Calculated properties

Q: What does r²SCAN give for Hf$_{2}$AlN MAX phase [P6$_{3}$/mmc]?
A: The S$_{vib}$(50 K) is 7.2 J/(mol K), the S$_{vib}$(100 K) is 30.0 J/(mol K), the S$_{vib}$(200 K) is 72.4 J/(mol K), the S$_{vib}$(298 K) is 104.4 J/(mol K), the S$_{vib}$(600 K) is 168.4 J/(mol K) and the S$_{vib}$(1000 K) is 218.0 J/(mol K).

Q: What does r²SCAN give for C2 Ga1 V3 [P6$_{3}$/mmc]?
A: The S$_{vib}$(50 K) is 3.6 J/(mol K), the S$_{vib}$(100 K) is 20.4 J/(mol K), the S$_{vib}$(200 K) is 64.8 J/(mol K), the S$_{vib}$(298 K) is 105.0 J/(mol K), the S$_{vib}$(600 K) is 193.2 J/(mol K) and the S$_{vib}$(1000 K) is 265.2 J/(mol K).

Q: What does r²SCAN give for Al2 N1 Ni1 Ti3 [Fd$\bar{3}$m]?
A: The S$_{vib}$(50 K) is 3.5 J/(mol K), the S$_{vib}$(100 K) is 25.2 J/(mol K), the S$_{vib}$(200 K) is 87.5 J/(mol K), the S$_{vib}$(298 K) is 140.0 J/(mol K), the S$_{vib}$(600 K) is 250.6 J/(mol K) and the S$_{vib}$(1000 K) is 336.7 J/(mol K).

Q: What does r²SCAN give for BaZrF6 [P21/c]?
A: The S$_{vib}$(50 K) is 22.4 J/(mol K), the S$_{vib}$(100 K) is 64.8 J/(mol K), the S$_{vib}$(200 K) is 146.4 J/(mol K), the S$_{vib}$(298 K) is 209.6 J/(mol K), the S$_{vib}$(600 K) is 337.6 J/(mol K) and the S$_{vib}$(1000 K) is 436.8 J/(mol K).

Q: What does r²SCAN give for SmAlO3 [Pnma]?
A: The S$_{vib}$(50 K) is 5.0 J/(mol K), the S$_{vib}$(100 K) is 19.0 J/(mol K), the S$_{vib}$(200 K) is 53.0 J/(mol K), the S$_{vib}$(298 K) is 85.0 J/(mol K), the S$_{vib}$(600 K) is 158.0 J/(mol K) and the S$_{vib}$(1000 K) is 218.0 J/(mol K).

Q: What does r²SCAN give for H4 Mg2 Ru1 [Cmcm]?
A: The S$_{vib}$(50 K) is 4.2 J/(mol K), the S$_{vib}$(100 K) is 20.3 J/(mol K), the S$_{vib}$(200 K) is 59.5 J/(mol K), the S$_{vib}$(298 K) is 93.8 J/(mol K), the S$_{vib}$(600 K) is 175.0 J/(mol K) and the S$_{vib}$(1000 K) is 248.5 J/(mol K).

Q: What does r²SCAN give for AgCuCdSiSe4 [I-4]?
A: The S$_{vib}$(50 K) is 57.6 J/(mol K), the S$_{vib}$(100 K) is 132.0 J/(mol K), the S$_{vib}$(200 K) is 240.8 J/(mol K), the S$_{vib}$(298 K) is 313.6 J/(mol K), the S$_{vib}$(600 K) is 448.0 J/(mol K) and the S$_{vib}$(1000 K) is 548.8 J/(mol K).

Task: estimate the r²SCAN result for In2 Pb1 S4 [Pnma].
Answer: S$_{vib}$(50 K) 39.2 J/(mol K), S$_{vib}$(100 K) 97.3 J/(mol K), S$_{vib}$(200 K) 189.7 J/(mol K), S$_{vib}$(298 K) 252.7 J/(mol K), S$_{vib}$(600 K) 371.0 J/(mol K) and S$_{vib}$(1000 K) 459.2 J/(mol K)

Task: estimate the r²SCAN result for Li1 O2 Tl1 [I4$_{1}$/amd].
Answer: S$_{vib}$(50 K) 16.4 J/(mol K), S$_{vib}$(100 K) 42.0 J/(mol K), S$_{vib}$(200 K) 86.0 J/(mol K), S$_{vib}$(298 K) 118.8 J/(mol K), S$_{vib}$(600 K) 183.2 J/(mol K) and S$_{vib}$(1000 K) 233.2 J/(mol K)

Task: estimate the r2SCAN+U result for Hf1 Mn1 O6 Sr2 [C2/m].
Answer: S$_{vib}$(50 K) 14 J/(mol K), S$_{vib}$(100 K) 57 J/(mol K), S$_{vib}$(200 K) 145 J/(mol K), S$_{vib}$(298 K) 218 J/(mol K), S$_{vib}$(600 K) 370 J/(mol K) and S$_{vib}$(1000 K) 493 J/(mol K)

Task: estimate the r2SCAN+rVV10 result for Ag2 Ba1 Ge1 Se4 [I222].
Answer: S$_{vib}$(50 K) 72.0 J/(mol K), S$_{vib}$(100 K) 159.2 J/(mol K), S$_{vib}$(200 K) 276.8 J/(mol K), S$_{vib}$(298 K) 352.0 J/(mol K), S$_{vib}$(600 K) 488.8 J/(mol K) and S$_{vib}$(1000 K) 590.4 J/(mol K)

Task: estimate the r²SCAN result for Cr2 Ga1 V1 [Ama2].
Answer: S$_{vib}$(50 K) 5.2 J/(mol K), S$_{vib}$(100 K) 28.4 J/(mol K), S$_{vib}$(200 K) 77.2 J/(mol K), S$_{vib}$(298 K) 112.4 J/(mol K), S$_{vib}$(600 K) 179.2 J/(mol K) and S$_{vib}$(1000 K) 229.6 J/(mol K)

Q: What does r²SCAN give for Al1 C2 Mo2 Ti1 [P6$_{3}$/mmc]?
A: The S$_{vib}$(50 K) is 3.0 J/(mol K), the S$_{vib}$(100 K) is 21.6 J/(mol K), the S$_{vib}$(200 K) is 68.4 J/(mol K), the S$_{vib}$(298 K) is 108.6 J/(mol K), the S$_{vib}$(600 K) is 198.0 J/(mol K) and the S$_{vib}$(1000 K) is 270.6 J/(mol K).

Q: What does r²SCAN give for orthorhombic Sc$_{2}$Mo$_{3}$O$_{12}$?
A: The S$_{vib}$(50 K) is 42 J/(mol K), the S$_{vib}$(100 K) is 117 J/(mol K), the S$_{vib}$(200 K) is 262 J/(mol K), the S$_{vib}$(298 K) is 377 J/(mol K), the S$_{vib}$(600 K) is 622 J/(mol K) and the S$_{vib}$(1000 K) is 826 J/(mol K).

Task: estimate the r²SCAN result for RhP3 [Im-3].
Answer: S$_{vib}$(50 K) 2.0 J/(mol K), S$_{vib}$(100 K) 12.8 J/(mol K), S$_{vib}$(200 K) 46.0 J/(mol K), S$_{vib}$(298 K) 75.6 J/(mol K), S$_{vib}$(600 K) 138.0 J/(mol K) and S$_{vib}$(1000 K) 187.6 J/(mol K)

Task: estimate the r²SCAN result for CuScSe2 [C2/m].
Answer: S$_{vib}$(50 K) 15.2 J/(mol K), S$_{vib}$(100 K) 50.0 J/(mol K), S$_{vib}$(200 K) 105.2 J/(mol K), S$_{vib}$(298 K) 142.0 J/(mol K), S$_{vib}$(600 K) 210.0 J/(mol K) and S$_{vib}$(1000 K) 260.4 J/(mol K)

Task: estimate the r2SCAN+U+rVV10 result for F12 Ni1 Rh2 [P$\bar{1}$].
Answer: S$_{vib}$(50 K) 30 J/(mol K), S$_{vib}$(100 K) 99 J/(mol K), S$_{vib}$(200 K) 234 J/(mol K), S$_{vib}$(298 K) 344 J/(mol K), S$_{vib}$(600 K) 574 J/(mol K) and S$_{vib}$(1000 K) 758 J/(mol K)

Q: What does r²SCAN give for Ca2 O4 Zr1 [Pbam]?
A: The S$_{vib}$(50 K) is 4.9 J/(mol K), the S$_{vib}$(100 K) is 25.9 J/(mol K), the S$_{vib}$(200 K) is 82.6 J/(mol K), the S$_{vib}$(298 K) is 133.0 J/(mol K), the S$_{vib}$(600 K) is 240.8 J/(mol K) and the S$_{vib}$(1000 K) is 326.9 J/(mol K).

Task: estimate the r²SCAN result for Hf1 P2 [Pnma].
Answer: S$_{vib}$(50 K) 4.8 J/(mol K), S$_{vib}$(100 K) 19.8 J/(mol K), S$_{vib}$(200 K) 52.2 J/(mol K), S$_{vib}$(298 K) 77.4 J/(mol K), S$_{vib}$(600 K) 126.3 J/(mol K) and S$_{vib}$(1000 K) 163.8 J/(mol K)

Task: estimate the r²SCAN result for Ca2 Hf1 S5 Zn1 [Cmc2$_{1}$].
Answer: S$_{vib}$(50 K) 27.9 J/(mol K), S$_{vib}$(100 K) 88.2 J/(mol K), S$_{vib}$(200 K) 197.1 J/(mol K), S$_{vib}$(298 K) 276.3 J/(mol K), S$_{vib}$(600 K) 425.7 J/(mol K) and S$_{vib}$(1000 K) 539.1 J/(mol K)

Task: estimate the r²SCAN result for Zr9V4S [Cmcm].
Answer: S$_{vib}$(50 K) 53 J/(mol K), S$_{vib}$(100 K) 175 J/(mol K), S$_{vib}$(200 K) 370 J/(mol K), S$_{vib}$(298 K) 500 J/(mol K), S$_{vib}$(600 K) 738 J/(mol K) and S$_{vib}$(1000 K) 914 J/(mol K)

Task: estimate the r²SCAN result for Cd1 Mg30 O32 Zn1 [P4/mmm].
Answer: S$_{vib}$(50 K) 13 J/(mol K), S$_{vib}$(100 K) 102 J/(mol K), S$_{vib}$(200 K) 499 J/(mol K), S$_{vib}$(298 K) 915 J/(mol K), S$_{vib}$(600 K) 1862 J/(mol K) and S$_{vib}$(1000 K) 2643 J/(mol K)

Q: What does r²SCAN give for Au1 In1 S2 [R$\bar{3}$m]?
A: The S$_{vib}$(50 K) is 27.2 J/(mol K), the S$_{vib}$(100 K) is 59.6 J/(mol K), the S$_{vib}$(200 K) is 109.6 J/(mol K), the S$_{vib}$(298 K) is 144.4 J/(mol K), the S$_{vib}$(600 K) is 210.8 J/(mol K) and the S$_{vib}$(1000 K) is 261.2 J/(mol K).

Task: estimate the r²SCAN result for Y2Te4O11 [C2/c].
Answer: S$_{vib}$(50 K) 32 J/(mol K), S$_{vib}$(100 K) 109 J/(mol K), S$_{vib}$(200 K) 260 J/(mol K), S$_{vib}$(298 K) 382 J/(mol K), S$_{vib}$(600 K) 639 J/(mol K) and S$_{vib}$(1000 K) 847 J/(mol K)